Formula & Symmetry & Theory & Result \\
\hline
PtIr3Al4 & Im-3m, no. 229 & HISS & unit cell volume (Z = 2) 214.6 Å³ \\
In2GaAs2Sb & Imm2 & PET-MAD-S 1.6 (machine-learned potential) & volume of the unit cell 341.8 Å³; number of formula units Z 2 \\
SrPd2Bi & R-3m, no. 166 & r²SCAN+rVV10 & unit cell volume (hexagonal axes, Z = 3) 293.2 Å³ \\
BaMnP & P4/nmm & DFT (PBEsol) & cell volume (6 atoms) 144.6 Å³ \\
L12 Pt3Sn & - & DFT (PBEsol) & unit-cell volume (Z = 1) 64.30 Å³; volume per atom 16.07 Å³ \\
TiBr2I2 & Cmmm, no. 65 & r²SCAN+D3(BJ) & conventional cell volume (10 atoms) 322.8 Å³ \\
K2AgTaO4 & P4/mmm, no. 123 & DFT (r2SCAN) & cell volume 127.8 Å³; number of atoms in the cell 8 \\
MgPt2Ni & Cmmm, no. 65 & DFT (PBEsol) & volume of the unit cell 110.7 Å³; number of formula units Z 2 \\
In2GaAlAs4 & R3m, no. 160 & GFN1-xTB (tight binding) & cell volume (hexagonal axes) 589.8 Å³; number of formula units Z 3 \\
NaLiS2 & P3m1 & revPBE & conventional cell volume 167.9 Å³; number of formula units Z 2 \\
Y2TeS & R3m, no. 160 & PET-OMat-S (machine-learned potential) & unit cell volume (hexagonal axes) 300.1 Å³; number of atoms in the cell 12 \\
CuFe2V3O12 & P-1, no. 2 & r²SCAN+U & cell volume V 462.6 Å³; number of atoms in the cell 36 \\
SrCaAsI & Pmm2 & DFT (r2SCAN) & unit cell volume 178.7 Å³; number of atoms in the cell 4 \\
Cd3HgSb4As4 & R3m, no. 160 & MACE-MPA-0 (machine-learned potential) & volume of the conventional unit cell (hexagonal axes, 36 atoms) 998.3 Å³ \\
Na2Al4O7 & P-3 & DFT (PBEsol) & volume of the conventional unit cell 134.7 Å³; number of formula units Z 1 \\
Sr2LaPd & P4/nmm, no. 129 & DFT (r2SCAN) & cell volume V 336.5 Å³; number of atoms in the cell 8 \\
Ba3Sc4Sn4 & I4/mmm, no. 139 & DFT (r2SCAN) & unit cell volume 725.6 Å³; number of atoms in the cell 22 \\
LiCaSb & P4/nmm, no. 129 & WC & volume of the conventional unit cell 147.2 Å³; number of atoms in the cell 6 \\
KFeTiO4 & Pc, no. 7 & r²SCAN+U & volume of the unit cell (14 atoms) 255.9 Å³ \\
Hf2S & P63/mmc, no. 194 & SevenNet-l3i5 (machine-learned potential) & unit cell volume (6 atoms) 117.1 Å³; volume per atom 19.52 Å³ \\
Ba2SiO4 & P21/m, no. 11 & DFT (r2SCAN) & cell volume V 248.5 Å³; number of formula units Z 2; volume per atom 17.75 Å³ \\
H2CdGeO4 & Pm, no. 6 & DFT (PBEsol) & unit cell volume 71.10 Å³; number of formula units Z 1 \\
Ti3Mo2 & R-3m, no. 166 & MACE-MPA-0 (machine-learned potential) & cell volume V (hexagonal axes, Z = 3) 242.7 Å³ \\
Sc2InGa3N6 & P-3m1, no. 164 & GAM & conventional cell volume 133.5 Å³; number of formula units Z 1; volume per atom 11.12 Å³ \\